DFT results

crystal & symmetry & system & functional & remark & result \\
\hline
HgGa₂Se₂ & R3̄m & conduction electrons & r2SCAN+SOC & - & Seebeck coefficient at 300 K (doping 1e+18 per cm³) -461 μV/K; Seebeck coefficient at 300 K (doping 1e+19 per cm³) -268 μV/K; Seebeck coefficient at 300 K (doping 1e+20 per cm³) -108 μV/K; Seebeck coefficient at 300 K (doping 1e+21 per cm³) -39 μV/K \\
anticotunnite magnesium silicide & - & conduction electrons & r2SCAN+SOC & The undoped crystal's own electrons and holes change the coefficient by 10 μV/K or more up to 10²⁰ per cm³ at 300 K, up to 10²¹ at 600 K and up to 10²¹ at 900 K, and the second set's often at heavier doping and lower temperature too. Those values, of which some even have their sign reversed, hang on the overlap, and on giving electrons and holes the same relaxation time. r2SCAN can close a real gap & Seebeck coefficient at 300 K (doping 1e+18 per cm³) 7 μV/K; Seebeck coefficient at 300 K (doping 1e+19 per cm³) 7 μV/K; Seebeck coefficient at 300 K (doping 1e+20 per cm³) 5 μV/K; Seebeck coefficient at 300 K (doping 1e+21 per cm³) -14 μV/K \\
AuSn₂As₃ & Cc & conduction electrons & r2SCAN+SOC & The undoped crystal's own electrons and holes change the coefficient by 10 μV/K or more up to 10²⁰ per cm³ at 300 K, up to 10²⁰ at 600 K and up to 10²⁰ at 900 K, and the second set's often at heavier doping and lower temperature too. Those values hang on the overlap, and on giving electrons and holes the same relaxation time. r2SCAN can close a real gap. HSE06 gives these bands no gap & Seebeck coefficient at 300 K (doping 1e+18 per cm³) -10 μV/K; Seebeck coefficient at 300 K (doping 1e+19 per cm³) -11 μV/K; Seebeck coefficient at 300 K (doping 1e+20 per cm³) -17 μV/K; Seebeck coefficient at 300 K (doping 1e+21 per cm³) -29 μV/K \\
Ba₃Al₃P₅ & R3̄c & conduction electrons & r2SCAN+SOC & - & Seebeck coefficient at 300 K (doping 1e+18 per cm³) -612 μV/K; Seebeck coefficient at 300 K (doping 1e+19 per cm³) -414 μV/K; Seebeck coefficient at 300 K (doping 1e+20 per cm³) -218 μV/K; Seebeck coefficient at 300 K (doping 1e+21 per cm³) -41 μV/K \\
CdIn₂GeAs₄ & I4̄2m & conduction electrons & HSE06+SOC & - & Seebeck coefficient at 300 K (doping 1e+18 per cm³) -106 μV/K; Seebeck coefficient at 300 K (doping 1e+19 per cm³) -34 μV/K \\
Ba5Sb4 & Cmce & holes & r2SCAN+SOC & The undoped crystal's own electrons and holes change the coefficient by 10 μV/K or more up to 10¹⁹ per cm³ at 600 K and up to 10²⁰ at 900 K, and the second set's often at heavier doping and lower temperature too. Those values hang on the gap, and on giving electrons and holes the same relaxation time. r2SCAN usually makes a gap too narrow. HSE06 gives these bands a gap of 0.69 eV & Seebeck coefficient at 300 K (doping 1e+18 per cm³) 476 μV/K; Seebeck coefficient at 300 K (doping 1e+19 per cm³) 282 μV/K; Seebeck coefficient at 300 K (doping 1e+20 per cm³) 117 μV/K; Seebeck coefficient at 300 K (doping 1e+21 per cm³) 1 μV/K \\
BaPd(SeO₃)₂ & C2/c & valence-band holes & r2SCAN+SOC & - & Seebeck coefficient at 300 K (doping 1e+18 per cm³) 586 μV/K; Seebeck coefficient at 300 K (doping 1e+19 per cm³) 389 μV/K; Seebeck coefficient at 300 K (doping 1e+20 per cm³) 200 μV/K; Seebeck coefficient at 300 K (doping 1e+21 per cm³) 67 μV/K \\
CsAuS & Cmcm & electrons & HSE06+SOC & - & Seebeck coefficient at 300 K (doping 1e+18 per cm³) -443 μV/K; Seebeck coefficient at 300 K (doping 1e+19 per cm³) -249 μV/K; Seebeck coefficient at 300 K (doping 1e+20 per cm³) -86 μV/K; Seebeck coefficient at 300 K (doping 1e+21 per cm³) -33 μV/K \\
Sr4Nb2O9 & P63/m & electrons & HSE06+SOC & - & Seebeck coefficient at 300 K (doping 1e+18 per cm³) -584 μV/K; Seebeck coefficient at 300 K (doping 1e+19 per cm³) -387 μV/K; Seebeck coefficient at 300 K (doping 1e+20 per cm³) -204 μV/K; Seebeck coefficient at 300 K (doping 1e+21 per cm³) -90 μV/K \\
rhombohedral silver bismuth selenide & - & valence-band holes & HSE06+SOC & - & Seebeck coefficient at 300 K (doping 1e+18 per cm³) 554 μV/K; Seebeck coefficient at 300 K (doping 1e+19 per cm³) 360 μV/K; Seebeck coefficient at 300 K (doping 1e+20 per cm³) 187 μV/K; Seebeck coefficient at 300 K (doping 1e+21 per cm³) 67 μV/K \\
LaCuSn & P6₃/mmc & conduction electrons & HSE06+SOC & - & Seebeck coefficient at 300 K (doping 1e+18 per cm³) -11 μV/K; Seebeck coefficient at 300 K (doping 1e+19 per cm³) -11 μV/K; Seebeck coefficient at 300 K (doping 1e+20 per cm³) -11 μV/K \\
Ga₄SnSb₂Te & I4̄2m & conduction electrons & HSE06+SOC & - & Seebeck coefficient at 300 K (doping 1e+18 per cm³) -148 μV/K; Seebeck coefficient at 300 K (doping 1e+19 per cm³) -126 μV/K; Seebeck coefficient at 300 K (doping 1e+20 per cm³) -79 μV/K \\
MgZrPt₂Sb₂ & I4̄2d & conduction electrons & r2SCAN+SOC & The undoped crystal's own electrons and holes change the coefficient by 10 μV/K or more up to 10¹⁸ per cm³ at 600 K and up to 10¹⁹ at 900 K, and the second set's often at heavier doping and lower temperature too. Those values, of which some even have their sign reversed, hang on the gap, and on giving electrons and holes the same relaxation time. HSE06 gives these bands a gap of 0.46 eV & Seebeck coefficient at 300 K (doping 1e+18 per cm³) -232 μV/K; Seebeck coefficient at 300 K (doping 1e+19 per cm³) -97 μV/K; Seebeck coefficient at 300 K (doping 1e+20 per cm³) -50 μV/K; Seebeck coefficient at 300 K (doping 1e+21 per cm³) -59 μV/K \\
La2SiO5 & P21/c & holes & HSE06+SOC & - & Seebeck coefficient at 300 K (doping 1e+18 per cm³) 605 μV/K; Seebeck coefficient at 300 K (doping 1e+19 per cm³) 407 μV/K; Seebeck coefficient at 300 K (doping 1e+20 per cm³) 217 μV/K; Seebeck coefficient at 300 K (doping 1e+21 per cm³) 64 μV/K \\
BiAlS₃ & P2₁/c & valence-band holes & r2SCAN+SOC & - & Seebeck coefficient at 300 K (doping 1e+18 per cm³) 572 μV/K; Seebeck coefficient at 300 K (doping 1e+19 per cm³) 378 μV/K; Seebeck coefficient at 300 K (doping 1e+20 per cm³) 214 μV/K; Seebeck coefficient at 300 K (doping 1e+21 per cm³) 96 μV/K \\
Sr₃GeN₃ & R3̄ & conduction electrons & HSE06+SOC & - & Seebeck coefficient at 300 K (doping 1e+18 per cm³) -479 μV/K; Seebeck coefficient at 300 K (doping 1e+19 per cm³) -284 μV/K; Seebeck coefficient at 300 K (doping 1e+20 per cm³) -111 μV/K; Seebeck coefficient at 300 K (doping 1e+21 per cm³) -24 μV/K \\
SrCa3Sn4O12 & Pm & electrons & r2SCAN+SOC & - & Seebeck coefficient at 300 K (doping 1e+18 per cm³) -378 μV/K; Seebeck coefficient at 300 K (doping 1e+19 per cm³) -190 μV/K; Seebeck coefficient at 300 K (doping 1e+20 per cm³) -57 μV/K \\
Sr₂ZnPN & P2₁/m & valence-band holes & r2SCAN+SOC & - & Seebeck coefficient at 300 K (doping 1e+18 per cm³) 470 μV/K; Seebeck coefficient at 300 K (doping 1e+19 per cm³) 277 μV/K; Seebeck coefficient at 300 K (doping 1e+20 per cm³) 116 μV/K; Seebeck coefficient at 300 K (doping 1e+21 per cm³) 15 μV/K \\
MnAlSi & I4mm & valence-band holes & HSE06+SOC & - & Seebeck coefficient at 300 K (doping 1e+18 per cm³) 640 μV/K; Seebeck coefficient at 300 K (doping 1e+19 per cm³) 442 μV/K; Seebeck coefficient at 300 K (doping 1e+20 per cm³) 249 μV/K; Seebeck coefficient at 300 K (doping 1e+21 per cm³) 88 μV/K \\
beta-GeS2 & P21/c & holes & r2SCAN+SOC & - & Seebeck coefficient at 300 K (doping 1e+18 per cm³) 658 μV/K; Seebeck coefficient at 300 K (doping 1e+19 per cm³) 460 μV/K; Seebeck coefficient at 300 K (doping 1e+20 per cm³) 263 μV/K; Seebeck coefficient at 300 K (doping 1e+21 per cm³) 78 μV/K \\
InNb3O9 & P21 & holes & HSE06+SOC & The holes are so heavy that they may hop rather than move in bands, which the calculation assumes & Seebeck coefficient at 300 K (doping 1e+18 per cm³) 767 μV/K; Seebeck coefficient at 300 K (doping 1e+19 per cm³) 568 μV/K; Seebeck coefficient at 300 K (doping 1e+20 per cm³) 370 μV/K; Seebeck coefficient at 300 K (doping 1e+21 per cm³) 176 μV/K \\
InGeO3 & C2/c & electrons & HSE06+SOC & - & Seebeck coefficient at 300 K (doping 1e+18 per cm³) -635 μV/K; Seebeck coefficient at 300 K (doping 1e+19 per cm³) -437 μV/K; Seebeck coefficient at 300 K (doping 1e+20 per cm³) -241 μV/K; Seebeck coefficient at 300 K (doping 1e+21 per cm³) -79 μV/K \\
SrCdGe & Pnma & valence-band holes & r2SCAN+SOC & The undoped crystal's own electrons and holes change the coefficient by 10 μV/K or more up to 10²⁰ per cm³ at 300 K, up to 10²⁰ at 600 K and up to 10²¹ at 900 K, and the second set's often at heavier doping and lower temperature too. Those values, of which some even have their sign reversed, hang on the overlap, and on giving electrons and holes the same relaxation time. r2SCAN can close a real gap. HSE06 gives these bands no gap & Seebeck coefficient at 300 K (doping 1e+18 per cm³) -24 μV/K; Seebeck coefficient at 300 K (doping 1e+19 per cm³) -23 μV/K; Seebeck coefficient at 300 K (doping 1e+20 per cm³) -5 μV/K; Seebeck coefficient at 300 K (doping 1e+21 per cm³) 19 μV/K \\
olivine-type LiMgAsO₄ & - & conduction electrons & r2SCAN+SOC & - & Seebeck coefficient at 300 K (doping 1e+18 per cm³) -405 μV/K; Seebeck coefficient at 300 K (doping 1e+19 per cm³) -214 μV/K; Seebeck coefficient at 300 K (doping 1e+20 per cm³) -69 μV/K \\
barium metatantalate & Pmma & conduction electrons & r2SCAN+SOC & - & Seebeck coefficient at 300 K (doping 1e+18 per cm³) -547 μV/K; Seebeck coefficient at 300 K (doping 1e+19 per cm³) -349 μV/K; Seebeck coefficient at 300 K (doping 1e+20 per cm³) -162 μV/K; Seebeck coefficient at 300 K (doping 1e+21 per cm³) -32 μV/K \\
Zn₂Ge₃O₈ & C2/m & valence-band holes & r2SCAN+SOC & - & Seebeck coefficient at 300 K (doping 1e+18 per cm³) 657 μV/K; Seebeck coefficient at 300 K (doping 1e+19 per cm³) 459 μV/K; Seebeck coefficient at 300 K (doping 1e+20 per cm³) 263 μV/K; Seebeck coefficient at 300 K (doping 1e+21 per cm³) 87 μV/K \\
strontium zinc oxide & Pna2₁ & valence-band holes & r2SCAN+SOC & The holes are so heavy that they may hop rather than move in bands, which the calculation assumes & Seebeck coefficient at 300 K (doping 1e+18 per cm³) 799 μV/K; Seebeck coefficient at 300 K (doping 1e+19 per cm³) 600 μV/K; Seebeck coefficient at 300 K (doping 1e+20 per cm³) 402 μV/K; Seebeck coefficient at 300 K (doping 1e+21 per cm³) 209 μV/K \\
Ca₁₁Al₁₄O₃₂ & C2 & conduction electrons & r2SCAN+SOC & - & Seebeck coefficient at 300 K (doping 1e+18 per cm³) -416 μV/K; Seebeck coefficient at 300 K (doping 1e+19 per cm³) -224 μV/K; Seebeck coefficient at 300 K (doping 1e+20 per cm³) -73 μV/K \\
strontium metavanadate & Pnma & conduction electrons & HSE06+SOC & The electrons are so heavy that they may hop rather than move in bands, which the calculation assumes & Seebeck coefficient at 300 K (doping 1e+18 per cm³) -832 μV/K; Seebeck coefficient at 300 K (doping 1e+19 per cm³) -634 μV/K; Seebeck coefficient at 300 K (doping 1e+20 per cm³) -436 μV/K; Seebeck coefficient at 300 K (doping 1e+21 per cm³) -242 μV/K \\
rhombohedral tin(II) telluride & - & conduction electrons & r2SCAN+SOC & The undoped crystal's own electrons and holes change the coefficient by 10 μV/K or more up to 10¹⁸ per cm³ at 300 K, up to 10¹⁹ at 600 K and up to 10²⁰ at 900 K, and the second set's often at heavier doping and lower temperature too. Those values, of which some even have their sign reversed, hang on the gap, and on giving electrons and holes the same relaxation time. r2SCAN usually makes a gap too narrow. HSE06 gives these bands a gap of 0.23 eV & Seebeck coefficient at 300 K (doping 1e+20 per cm³) -84 μV/K; Seebeck coefficient at 300 K (doping 1e+21 per cm³) -60 μV/K \\
aluminium oxychloride & Pmmn & conduction electrons & HSE06+SOC & - & Seebeck coefficient at 300 K (doping 1e+18 per cm³) -371 μV/K; Seebeck coefficient at 300 K (doping 1e+19 per cm³) -184 μV/K; Seebeck coefficient at 300 K (doping 1e+20 per cm³) -54 μV/K \\
SnS & Cmc21 & electrons & HSE06+SOC & - & Seebeck coefficient at 300 K (doping 1e+18 per cm³) -379 μV/K; Seebeck coefficient at 300 K (doping 1e+19 per cm³) -194 μV/K; Seebeck coefficient at 300 K (doping 1e+20 per cm³) -85 μV/K; Seebeck coefficient at 300 K (doping 1e+21 per cm³) -42 μV/K \\